Q: What does DFT (r2SCAN) give for MnCr2Ti (space group F-43m)?
A: The E_hull is 102 meV per atom, the E_coh is 3.68 eV atom⁻¹, the N(EF) is 0.78 per eV per atom, the bare electronic specific heat coefficient γ is 7.36 mJ/(mol K²) and the volumetric mass density is 6.46 g/cm^3.

Task: estimate the DFT (r2SCAN) result for PtCo (space group Cmcm).
Answer: E_hull 24 meV per atom, E_coh 5.32 eV atom⁻¹, N(EF) 0.61 per eV per atom, bare electronic specific heat coefficient γ 2.86 mJ/(mol K²), volumetric mass density 15.83 g/cm^3 and formation energy with SOC -0.101 eV atom⁻¹
Experimentally, PtCo (P4/mmm) has a density of 15.5 g/cm³ and a formation enthalpy of -26.8 kJ/mol (ordered).

Q: What does DFT (r2SCAN) give for Np2MgK3O9 (space group P-3m1)?
A: The E_hull is 58 meV per atom, the E_coh is 5.24 eV atom⁻¹, the N(EF) is 0.74 per eV per atom, the bare electronic specific heat coefficient γ is 26.4 mJ/(mol K²) and the volumetric mass density is 5.90 g/cm^3.

Task: estimate the DFT (r2SCAN) result for FeZr2Ge2 (space group P4/mbm).
Answer: E_hull 70 meV per atom, E_coh 5.41 eV atom⁻¹, N(EF) 0.32 per eV per atom, bare electronic specific heat coefficient γ 3.75 mJ/(mol K²) and volumetric mass density 7.31 g/cm^3

Task: estimate the DFT (r2SCAN) result for GaZn3Sc3 (space group Imm2).
Answer: E_hull 58 meV per atom, E_coh 3.20 eV atom⁻¹, N(EF) 0.59 per eV per atom, bare electronic specific heat coefficient γ 9.80 mJ/(mol K²) and volumetric mass density 5.18 g/cm^3

Task: estimate the r²SCAN+rVV10 result for La8P3Te3S (space group R-3m).
Answer: E_hull 56 meV per atom, E_coh 5.47 eV atom⁻¹, N(EF) 0.48 per eV per atom, bare electronic specific heat coefficient γ 16.8 mJ/(mol K²), volumetric mass density 5.68 g/cm^3 and formation energy with SOC -1.803 eV atom⁻¹

Task: estimate the DFT (r2SCAN) result for Ag8Pd4Ba (space group I4/mmm).
Answer: E_hull 21 meV per atom, E_coh 3.37 eV atom⁻¹, N(EF) 0.29 per eV per atom, bare electronic specific heat coefficient γ 9.0 mJ/(mol K²) and volumetric mass density 9.73 g/cm^3

Task: estimate the DFT (r2SCAN) result for Tl5Sr3 (space group Cmcm).
Answer: E_hull 22 meV per atom, E_coh 2.42 eV atom⁻¹, N(EF) 0.50 per eV per atom, bare electronic specific heat coefficient γ 9.36 mJ/(mol K²), volumetric mass density 8.25 g/cm^3 and formation energy with SOC -0.505 eV atom⁻¹

Q: What does DFT (r2SCAN) give for Be3Cu4Sc2 (space group Fmmm)?
A: The E_hull is 0.0 meV per atom, the E_coh is 4.13 eV atom⁻¹, the N(EF) is 0.51 per eV per atom, the bare electronic specific heat coefficient γ is 10.80 mJ/(mol K²) and the volumetric mass density is 5.47 g/cm^3.

Q: What does DFT (r2SCAN) give for Au3Rh2La2 (space group C2/m)?
A: The E_hull is 77 meV per atom, the E_coh is 4.82 eV atom⁻¹, the N(EF) is 0.43 per eV per atom, the bare electronic specific heat coefficient γ is 7.00 mJ/(mol K²), the volumetric mass density is 12.03 g/cm^3 and the formation energy with SOC is -0.680 eV atom⁻¹.

Task: estimate the DFT (r2SCAN) result for CuIr3La2Si4 (space group P-4m2).
Answer: E_hull 65 meV per atom, E_coh 6.11 eV atom⁻¹, N(EF) 0.52 per eV per atom, bare electronic specific heat coefficient γ 12.4 mJ/(mol K²), volumetric mass density 9.70 g/cm^3 and formation energy with SOC -0.929 eV atom⁻¹

Q: What does DFT (r2SCAN) give for NiCu (space group Fd-3m)?
A: The E_hull is 109 meV per atom, the E_coh is 4.17 eV atom⁻¹, the N(EF) is 1.02 per eV per atom, the bare electronic specific heat coefficient γ is 4.82 mJ/(mol K²) and the volumetric mass density is 9.26 g/cm^3.